DFT results

InP(110) (F-43m) covered by SiO2(100) (I-42d) was studied in r2SCAN+rVV10 with HSE06 band edges, where its hole barrier from the film into the substrate equals -3.90 eV and its electron barrier from the substrate into the film equals 2.55 eV. Pnma LaRhO3(001) on P63/m Si3N4(10-10) was studied in r2SCAN+rVV10 with HSE06 band edges, where its hole barrier from the film into the substrate equals 0.38 eV and its electron barrier from the substrate into the film equals -3.26 eV. Pnma GeSe(100) on Fm-3m Li3Sb(110) was studied in r2SCAN+rVV10 with HSE06 band edges, where its hole barrier from the film into the substrate equals -0.59 eV and its electron barrier from the substrate into the film equals -0.28 eV. Within r2SCAN+rVV10 with HSE06 band edges, Mg2PN3(100) (Cmc21) covered by Si2N2O(100) (Cmc21) is found to have a hole barrier from the film into the substrate of -2.56 eV and an electron barrier from the substrate into the film of -1.05 eV. Within r2SCAN+rVV10 with HSE06 band edges, ScN(100) (Fm-3m) covered by ScNiBi(100) (F-43m) is found to have a hole barrier from the film into the substrate of 0.847 eV and an electron barrier from the substrate into the film of 0.128 eV. Within r2SCAN+rVV10 with HSE06 band edges, Te(10-10) (P3121) covered by SnSe(100) (Pnma) is found to have a hole barrier from the film into the substrate of 0.01 eV and an electron barrier from the substrate into the film of 0.58 eV. Fm-3m CaSe(100) on F-43m TiNiSn(100) was studied in r2SCAN+rVV10 with HSE06 band edges, where its hole barrier from the film into the substrate equals -1.99 eV and its electron barrier from the substrate into the film equals 0.262 eV. Pnma BaCu2Se2(001) on F-43m CdTe(110) was studied in r2SCAN+rVV10 with HSE06 band edges, where its hole barrier from the film into the substrate equals 0.0673 eV and its electron barrier from the substrate into the film equals 0.466 eV. InBO3(10-14) (R-3c) covered by AlN(10-10) (P63mc) was studied in r2SCAN+rVV10 with HSE06 band edges, where its hole barrier from the film into the substrate equals 0.703 eV and its electron barrier from the substrate into the film equals 1.59 eV. TiO2(110) (P42/mnm) covered by ScPdSb(110) (F-43m) was studied in r2SCAN+rVV10 with HSE06 band edges, where its hole barrier from the film into the substrate equals 3.31 eV and its electron barrier from the substrate into the film equals 0.336 eV. Within r2SCAN+rVV10 with HSE06 band edges, F-43m CdTe(110) on F-43m AgI(110) is found to have a hole barrier from the film into the substrate of 0.330 eV and an electron barrier from the substrate into the film of -0.655 eV. Within r2SCAN+rVV10 with HSE06 band edges, BaHCl(001) (P4/nmm) covered by ZrO2(100) (Pca21) is found to have a hole barrier from the film into the substrate of -1.67 eV and an electron barrier from the substrate into the film of -0.60 eV. Within r2SCAN+rVV10 with HSE06 band edges, BaTiO3(100) (P4mm) covered by SiSe2(110) (Ibam) is found to have a hole barrier from the film into the substrate of 0.954 eV and an electron barrier from the substrate into the film of 0.326 eV. Within r2SCAN+rVV10 with HSE06 band edges, I-43d Th3P4(100) on Fm-3m CaTe(100) is found to have a hole barrier from the film into the substrate of 0.42 eV and an electron barrier from the substrate into the film of -1.06 eV. Within r2SCAN+rVV10 with HSE06 band edges, BAs(110) (F-43m) covered by LaLuO3(100) (Pnma) is found to have a hole barrier from the film into the substrate of -3.36 eV and an electron barrier from the substrate into the film of 1.44 eV. PbSe(100) (Fm-3m) covered by Na3OCl(100) (Pm-3m) was studied in r2SCAN+rVV10 with HSE06 band edges, where its hole barrier from the film into the substrate equals -2.36 eV and its electron barrier from the substrate into the film equals 0.991 eV.